According to r2SCAN+rVV10 shifted to the HSE06 gap, Ag3NbTe2Se2 (space group Cmm2) has a theoretical absorption onset relative to the band gap of 0.55 eV, a direct absorption edge (α = 10 μm⁻¹) of 2.54 eV, an α_dir(589 nm) of 0.00 per μm and an ideal PCE at 0.5 μm absorber thickness (direct transitions only) of 12.5 %. At the r2SCAN+rVV10 shifted to the HSE06 gap level, monoclinic Sb2SeS2 (space group C2/m, monoclinic) shows a theoretical absorption onset relative to the band gap of 0.08 eV, a direct absorption edge (α = 10 μm⁻¹) of 2.08 eV, an α_dir(589 nm) of 10 per μm and an ideal PCE at 0.5 μm absorber thickness (direct transitions only) of 29.7 %.